Simulation summary

[DFT-PBEsol] Al2Te3 in Imm2: calculated Eg (direct) = 0.868 eV [measured: Al2Te3 (hexagonal, P63mc): band gap = 2.3 eV]
[DFT (r2SCAN)] SrNiSi3 in Fmm2: near-Fermi-level density of states (DOS, window half-width ≈ 0.4 eV) = 0.293 states/eV per atom
[r²SCAN+rVV10] Cu2MgSnTe4 in P-42m (remark: without LO-TO splitting): top zone-centre optical mode = 287 cm-1
[r²SCAN+U, with HSE06's ε∞] Dy2VO5 in P21/c: static k value = 15.9
[DFT (r2SCAN)] La3RhSn in Amm2: magnetic moment = 0.05 μB per atom
[DFT (r2SCAN)] ThRu2Si2 in I4/mmm: optical dielectric constant (real part, 633 nm) = 10, dielectric loss factor ε″ at 633 nm wavelength = 15
[DFT (r2SCAN)] BaPtGeO6 in P312, T = 300 K: intragrain lattice thermal conductivity along a for a grain size of 100 nm = 4.3 W m-1 K-1, grain-interior phonon thermal conductivity parallel to b at 100 nm grain size = 4.3 W m-1 K-1, κL along c in a single 100 nm grain = 2.0 W m-1 K-1
[DFT (r2SCAN)] Ca2Rh2Cu in Immm: second-order elastic constant C11 = 143 GPa, second-order elastic constant C12 = 91.5 GPa, second-order elastic constant C13 = 32.0 GPa, second-order elastic constant C22 = 181 GPa, second-order elastic constant C23 = 52.4 GPa, second-order elastic constant C33 = 118 GPa